Task: estimate the rev-vdW-DF2 result for ScOCl (Pmmn).
Answer: magnetic moment 0.00 μB per formula unit

Task: estimate the r²SCAN+U result for Sr6Ca2Co5Fe3O24 (P1).
Answer: magnetic moment 27.00 μB per formula unit

Q: What does r²SCAN+U+rVV10 give for NiFe2Cl6 (P2/m)?
A: The magnetic moment is 0.00 μB per formula unit.

Q: What does PBE give for hexagonal K₂Ni₁₂As₇ (P6̄)?
A: The magnetic moment is 0.00 μB per formula unit.

Task: estimate the r2SCAN result for tetragonal Fe₃Pt₄Ag (P4/mmm).
Answer: magnetic moment 11.03 μB per formula unit

Q: What does LDA give for monoclinic Ni₂CuAg₅ (P2/m)?
A: The magnetic moment is 0.00 μB per formula unit.

Task: estimate the r²SCAN+U result for triclinic Hg₄Ti₆Ta₄O₂₅ (P1̄).
Answer: magnetic moment 0.00 μB per formula unit

Task: estimate the r²SCAN+rVV10 result for monoclinic Na₃LaPa₂Te₆ (C2/m).
Answer: magnetic moment 0.00 μB per formula unit

Q: What does rev-vdW-DF2 give for tetragonal ZnFeSe₂ (P4̄m2)?
A: The magnetic moment is 0.00 μB per formula unit.

Q: What does r²SCAN+rVV10 give for orthorhombic NaSi₂N₃ (Imm2)?
A: The magnetic moment is 0.00 μB per formula unit.

Q: What does r2SCAN give for orthorhombic Cr₅Ir₆Al (Immm)?
A: The magnetic moment is 0.00 μB per formula unit.

Q: What does HSE06 give for rhombohedral ZnBe₄Te₄S (R3m)?
A: The magnetic moment is 0.00 μB per formula unit.

Q: What does r2SCAN give for rhombohedral TaNbC₂ (R3̄m)?
A: The magnetic moment is 0.00 μB per formula unit.

Q: What does r2SCAN give for LiMn2GaGe2 (P4mm)?
A: The magnetic moment is 0.00 μB per formula unit.

Q: What does r²SCAN+rVV10 give for monoclinic CuHg(SeO₃)₂ (P2₁/c) (remark: in its own antiferromagnetic order)?
A: The magnetic moment is 0.00 μB per formula unit.

Q: What does r²SCAN+U give for GdFePoO6 (P-31c)?
A: The magnetic moment is 12.00 μB per formula unit.

Task: estimate the r2SCAN result for tetragonal RhPt₂ (I4/mmm).
Answer: magnetic moment 2.02 μB per formula unit

Task: estimate the r²SCAN+U+rVV10 result for orthorhombic (NH₄)₂CrCl₅·H₂O (Pnma).
Answer: magnetic moment 0.00 μB per formula unit

Task: estimate the r2SCAN result for Mg2TeSe (R3m).
Answer: magnetic moment 0.00 μB per formula unit

Task: estimate the PBE result for hexagonal NbMnGe (P6̄2m) (remark: other calculations of this phase find no net moment).
Answer: magnetic moment 0.79 μB per formula unit

Q: What does r2SCAN give for cubic MnPd₂Pb (Fm3̄m)?
A: The magnetic moment is 4.47 μB per formula unit.

Q: What does PBEsol+SOC give for monoclinic MoTlOCl₄ (C2) (remark: another spin order may be lower)?
A: The magnetic moment is 1.00 μB per formula unit.

Task: estimate the r2SCAN result for monoclinic SrCdSi₂O₆ (C2/c).
Answer: magnetic moment 0.00 μB per formula unit

Q: What does r²SCAN+rVV10 give for MgGa5 (P6/mmm)?
A: The magnetic moment is 0.00 μB per formula unit.

Task: estimate the r2SCAN result for rhombohedral Sr₂EuTaO₆ (R3̄) (remark: the magnetic order is undecided).
Answer: magnetic moment 6.0 μB per formula unit

Q: What does r²SCAN+rVV10 give for monoclinic Tl₃Ce₂VSe₆ (C2/m)?
A: The magnetic moment is 2.47 μB per formula unit.

Task: estimate the r2SCAN result for Mg2NiRhP2 (Ibam).
Answer: magnetic moment 0.00 μB per formula unit

Q: What does r2SCAN give for tetragonal Au₂Al₃Si₅ (I4̄2m)?
A: The magnetic moment is 0.00 μB per formula unit.

Task: estimate the SCAN result for cubic Cs₂KTiF₆ (Fm3̄m).
Answer: magnetic moment 1.0 μB per formula unit

Task: estimate the r2SCAN result for orthorhombic PbBiFeSe₄ (Imm2).
Answer: magnetic moment 0.00 μB per formula unit

Task: estimate the r2SCAN result for Ti2Sn3O10 (P21).
Answer: magnetic moment 0.00 μB per formula unit

Task: estimate the r2SCAN result for trigonal AcGaN₂ (P3₁21).
Answer: magnetic moment 0.00 μB per formula unit